1. MgZn4In (F-43m): r²SCAN 400–700 nm absorption cross section per volume of a sphere in water in the small-particle limit 4.0 μm²/μm³, 700–1350 nm absorption cross section per volume of a sphere in water in the small-particle limit 0.79 μm²/μm³
2. rhombohedral Li₄AmAs₂ (No. 166): r²SCAN americium 6d density of states at the Fermi energy per eV per americium atom 0.22, americium 5f density of states at the Fermi energy per eV per americium atom 0.67, arsenic 4s density of states at the Fermi energy per eV per arsenic atom 0.002, arsenic 4p density of states at the Fermi energy per eV per arsenic atom 0.078